rutile GeO2 in P42/mnm, Ga on Ge's site next to N on O's site | HSE06 (remark: shallow levels aren't counted) | lowest stable charge -2 e